{"compound": "YZnGa", "space_group": "P63mc", "method": "r2SCAN", "average volume per atom [A^3/atom]": 19.9}
{"compound": "TaNb3Mo4", "space_group": "Pmmm", "method": "r2SCAN", "single-crystal elastic constant C44 [GPa]": 123, "single-crystal elastic constant C55 [GPa]": 57.7, "single-crystal elastic constant C66 [GPa]": 58.1}
{"compound": "Rb2CdNiF6", "space_group": "Fm-3m", "system": "neutral Cu interstitial, periodic cell with 30 atoms", "method": "PBEsol+U", "remark": "not the ground state", "total magnetic moment per cell [Bohr magnetons]": 5.001, "maximum atom-resolved spin moment [Bohr magnetons]": 1.759}
{"compound": "CoPt2Cu", "space_group": "C2/m", "method": "HSE06", "calculated bandgap [eV]": 0.00}
{"compound": "Zr5NiPb3", "space_group": "P63/mcm", "method": "r2SCAN", "4d-projected local density of states at the Fermi level per eV per zirconium atom": 1.18, "3d-projected local density of states at the Fermi level per eV per nickel atom": 0.71, "6s-projected local density of states at the Fermi level per eV per lead atom": 0.012, "6p-projected local density of states at the Fermi level per eV per lead atom": 0.16}
{"compound": "pyrite-type SnO2", "space_group": "Pa-3", "method": "r2SCAN", "specific heat at constant volume at 298 K [J g⁻¹ K⁻¹]": 0.367}
{"compound": "Ca2RhAu3Ge4", "space_group": "P-4m2", "method": "r2SCAN", "real part of the relative permittivity at 633 nm": -6.5, "ε″(633 nm)": 10}
{"compound": "AlZr4InC2", "space_group": "P-6m2", "method": "PBEsol", "softest optical mode frequency at q = 0 (negative if unstable) [1/cm]": 64.60, "ab-plane electron-phonon resistivity at 300 K [micro-ohm cm]": 12.51, "phonon-induced electrical resistivity in the c direction at 300 K [micro-ohm cm]": 71.01, "electron-phonon coupling strength λ": 0.202, "electron mean free path at 300 K [nm]": 12.11}
{"compound": "Ba2Mn2PO3F7", "space_group": "P2_1/c", "method": "r2SCAN+U", "modulus of rigidity (G) [GPa]": 23.3, "elastic modulus [GPa]": 61.7, "Poisson ratio": 0.32, "crystallographic density D_x [g/cm3]": 4.43, "bulk modulus (K) [GPa]": 55.8, "universal anisotropy index (5G_V/G_R + K_V/K_R − 6)": 0.40}
{"compound": "La12Co6Bi", "space_group": "Im-3", "method": "r2SCAN", "total magnetic moment per atom [μ_B/atom]": 0.03}
{"compound": "MgPtAs", "space_group": "F-43m", "method": "r2SCAN", "reflectance trough wavelength [nm]": 500, "reflectivity at the dip wavelength [%]": 28}
{"compound": "K3I2Br", "space_group": "P-3m1", "method": "r2SCAN+rVV10", "ab-plane effective electron mass [m0]": 0.38, "electron effective mass along [001] [m0]": 0.36}
{"compound": "MgGaAlTe2Se2", "space_group": "P1", "system": "electrons in the conduction band", "method": "HSE06 + SOC", "Seebeck coefficient (1e+18 cm⁻³ doping, 600 K) [uV/K]": -539, "Seebeck coefficient (1e+19 cm⁻³ doping, 600 K) [uV/K]": -344, "Seebeck coefficient (1e+20 cm⁻³ doping, 600 K) [uV/K]": -174, "Seebeck coefficient (1e+21 cm⁻³ doping, 600 K) [uV/K]": -65}
{"compound": "Ag7Au2", "space_group": "P-62m", "method": "r2SCAN", "mean Bader atomic volume of silver [Å³]": 16.9, "mean Bader atomic volume of gold [Å³]": 19.5}
{"compound": "BaRuGa3", "space_group": "Cm", "method": "r2SCAN", "minimum ruthenium–gallium bond distance d_min [Å]": 2.40, "minimum barium–gallium bond distance d_min [Å]": 3.29}
{"compound": "Mg2SnN", "space_group": "P63/mmc", "method": "r2SCAN", "CIELAB lightness L*": 82, "a* value": 2, "CIELAB b*": 1, "C*": 2}
{"compound": "K2IrTe3O12", "space_group": "C2/m", "method": "r2SCAN", "number of 5p electrons per tellurium atom in filled states": 1.2, "tellurium 5p band centre (filled states only, valence band top at zero) [eV]": -7.35, "number of 2p electrons per oxygen atom in filled states": 4.9, "oxygen 2p band centre (filled states only, valence band top at zero) [eV]": -4.13}
{"compound": "Ba3Al2ThO8", "space_group": "P-3m1", "method": "r2SCAN shifted to the HSE06 gap", "refractive index at 589 nm (E ⊥ c)": 1.86, "n (E ∥ c, λ = 589 nm)": 1.92}
{"compound": "HgAlSBr", "space_group": "Cm", "method": "mTASK", "remark": "doubtful", "effective mass of electrons [m0]": 0.40}
{"compound": "C22H32N2O11", "space_group": "P1", "method": "r2SCAN+rVV10", "mean Bader atomic volume of carbon [Å³]": 9.4, "mean Bader atomic volume of hydrogen [Å³]": 4.9, "mean Bader atomic volume of oxygen [Å³]": 16.6, "mean Bader atomic volume of nitrogen [Å³]": 11.9}
{"compound": "germanium ditelluride (GeTe2)", "space_group": "P-3m1", "method": "LDA", "remark": "doubtful", "mean Fermi velocity ⟨v_F⟩ [10⁵ m/s]": 10.20}
{"compound": "P-3m1 La2O3(01-11) on R-3m GaGeTe(0001), fit 2", "method": "r2SCAN+rVV10", "ideal work of separation (W_sep) [J/m²]": 0.346, "minimum distance across the interface d_min [Å]": 3.25, "interface dipole potential [eV]": -0.165}
{"compound": "Cs2SiTe4", "space_group": "C2/m", "method": "HSE06", "calculated direct band gap [eV]": 2.05, "calculated E_g^SOC [eV]": 1.88, "calculated direct band gap with SOC [eV]": 1.99}
{"compound": "CaTiNi2", "space_group": "P4/mmm", "method": "LDA", "calculated bandgap [eV]": 0.00}
{"compound": "4M-yttrium fluoroselenide", "system": "temp. 300 K", "method": "r2SCAN", "lattice thermal conductivity κ_L [W/(m·K)]": 2.7, "κ_L (isotopically pure) [W/(m·K)]": 2.7, "lattice thermal conductivity at a grain size of 100 nm [W/(m·K)]": 2.0, "lattice heat diffusivity [mm²/s]": 1.5, "heat capacity at constant volume (C_v) [MJ/(m³ K)]": 1.77, "heat-capacity-weighted anharmonic linewidth (% of frequency)": 3.6}
{"compound": "Pd2ScTe3", "space_group": "P-3m1", "method": "r2SCAN", "calculated bandgap [eV]": 0.00}
{"compound": "LiCd3Ta2Pd18", "space_group": "I4mm", "method": "r2SCAN", "density of states within about 0.4 eV of the Fermi energy [states/eV per atom]": 0.666}
{"compound": "La2BiNiO6", "space_group": "P2_1/c", "method": "r2SCAN+U", "single-crystal elastic constant C46 [GPa]": 6.6}
{"compound": "RaNbF6", "space_group": "C2/m", "method": "r2SCAN shifted to the HSE06 gap", "static refractive index n(0)": 1.57, "ε_∞": 2.47, "index of refraction n for 589 nm light": 1.58, "Δn (long-wavelength limit)": 0.031, "optical birefringence at 589 nm": 0.031, "absorption threshold for vertical transitions at α = 1 μm⁻¹ [eV]": 6.51}
{"compound": "Tl3ZrF7", "space_group": "R3m", "method": "HSE06", "calculated bandgap [eV]": 4.32}
{"compound": "GaIn6N2As5", "space_group": "R3m", "method": "r2SCAN", "crystallographic density D_x [g/cm3]": 5.812, "average nearest-neighbor distance [Å]": 2.388, "lattice parameter along the a axis [Å]": 4.048, "cell parameter along the c axis [Å]": 70.15, "average distance from the N site to its 4 nearest neighbors [Å]": 2.310}
{"compound": "BaNb5O13", "space_group": "Pbcm", "method": "r2SCAN", "total magnetic moment per atom [μ_B/atom]": 0.05}